DFT results

According to r2SCAN with HSE06 band edges, a CoSi2 contact on ZnO (10-10) (remark: this method failed its lab check) has a barrier height Φ_Bn of -0.03 eV and a barrier height Φ_Bp of 2.53 eV.
According to r2SCAN+rVV10 with HSE06 band edges, Pm-3m RuAl(110) on Pnma MoO3(100) (remark: this method failed a lab check: a barrier's change between two metals on one substrate) has a barrier height Φ_Bn of 0.20 eV and a barrier height Φ_Bp of 3.00 eV.
According to r2SCAN with HSE06 band edges, a NiGe contact on AlGaN2 (10-10) (remark: this method failed its lab check) has a barrier height Φ_Bn of 1.79 eV and a barrier height Φ_Bp of 2.39 eV.
According to HSE06, O in place of As at the interface of NiAl(001) on GaAs(001) (1.56×10¹⁴ per cm²) (remark: an idealized interface; the same calculation in r2SCAN failed its lab check on Si and Ge) has a barrier height for electrons (Φ_B,n) of 0.80 eV and a Schottky barrier height to p-type material, φ_Bp of 0.55 eV.